First-principles data

## D88 Zr5Si3
r2SCAN results
unit-cell volume (Z = 2): 308.3 Å³

## ordered SnSe0.5Te0.5 (space group P-6m2)
PBEsol results
conventional cell volume (4 atoms): 115.9 Å³
volume per atom: 28.99 Å³

## Ti3Zn2Sn (space group P4/mmm)
HSEsol results
conventional cell volume: 96.64 Å³
number of formula units Z: 1

## RbLi2BiCl6 (space group R-3)
MACE-MPA-0 (machine-learned potential) results
cell volume (hexagonal axes): 933.2 Å³
number of formula units Z: 3

## TiMnPt14 (space group P4/mmm)
r2SCAN results
cell volume (Z = 1): 242.2 Å³

## Pt4Zn11Al (space group P4/mmm)
r2SCAN results
unit cell volume (Z = 1): 223.2 Å³

## Ti3MnFe2C (space group Fd-3m)
r2SCAN results
unit cell volume: 1432 Å³
number of atoms in the cell: 112

## Ti3Cu4Ga4 (space group Immm)
r2SCAN results
conventional cell volume: 312.0 Å³
number of formula units Z: 2

## SrV4O8 (space group P2_1/c)
r²SCAN+U results
unit cell volume (52 atoms): 585.0 Å³
volume per atom: 11.25 Å³

## LiSiTaO5 (space group C2/c)
PBEsol results
unit cell volume: 385.1 Å³
number of atoms in the cell: 32

## Rb2MgUTe4 (space group P2/m)
r²SCAN+rVV10 results
cell volume V: 288.6 Å³
number of formula units Z: 1

## LaCuO3 (space group Pm-3m)
vdW-DF3-opt2 results
unit cell volume (Z = 1): 56.92 Å³
volume per atom: 11.38 Å³

## TiMnCrO6 (space group P312)
r2SCAN results
remark: not the ground state
cell volume V: 86.36 Å³
number of formula units Z: 1

## In5N4As (space group Imm2)
r2SCAN results
conventional cell volume (Z = 2): 351.8 Å³

## La3Al2GaO9 (space group P-3m1)
MACE-MPA-0 (machine-learned potential) results
conventional cell volume: 170.7 Å³
number of formula units Z: 1

## Mn3Fe2Ge3 (space group P63/mcm)
r2SCAN results
unit cell volume: 219.2 Å³
number of formula units Z: 2